{"formula": "CeRePO", "sg": "P4/nmm", "xc": "r2SCAN", "density of states at the Fermi level with spin-orbit coupling [per eV per atom]": 0.85}